DFT results

Mn₂Al₂Ge (P-3m1) by DFT-HSE06 (remark: another spin order may be lower) → magnetic moment 7.30 μB per formula unit
TlCrBF₆ (P1) by LDA+U (remark: another spin order may be lower) → magnetic moment 4.00 μB per formula unit
Sr₄Cd₂N (I4₁/amd) by DFT-r2SCAN → magnetic moment 0.00 μB per formula unit
GeSb₁₂O₂₀ (I23) by DFT-r2SCAN → magnetic moment 0.00 μB per formula unit
Zn₂TeS (I-42d) by DFT-r2SCAN → magnetic moment 0.00 μB per formula unit
Sr₂CdMoO₆ (P2₁/c) by DFT-r2SCAN → magnetic moment 0.00 μB per formula unit
RbNaO (Pnma) by r2SCAN+rVV10 → magnetic moment 0.00 μB per formula unit
Ca₃Am₂Sb₃O₁₄ (C2/m) by DFT-r2SCAN → magnetic moment 11.0 μB per formula unit